{"compound": "wurtz-stannite Cu2HgSiS4", "method": "DFT (r2SCAN)", "formation energy [eV per atom]": -0.49}
{"compound": "Co4AsP3", "space_group": "Pm", "method": "DFT (r2SCAN)", "formation energy [eV per atom]": -0.41}
{"compound": "Ta6Ni8Be15", "space_group": "Fm-3m", "method": "DFT (r2SCAN)", "formation energy [eV per atom]": -0.43}
{"compound": "BiMg3Br3", "space_group": "Pm-3m, no. 221", "method": "r2SCAN+rVV10", "formation energy [eV per atom]": -1.10}
{"compound": "TaMo", "space_group": "Pm-3m, no. 221", "method": "PW91", "formation energy [eV per atom]": -0.18}
{"compound": "Na2CaZrO4", "space_group": "P1, no. 1", "method": "PBE0", "formation energy [eV per atom]": -2.70}
{"compound": "YPd2Al", "space_group": "Fm-3m, no. 225", "method": "DFT-PBEsol", "formation energy [eV per atom]": -0.85}
{"compound": "Mg9Ni4Al2O16", "space_group": "P4/mmm, no. 123", "method": "r2SCAN+U", "formation energy [eV per atom]": -2.63}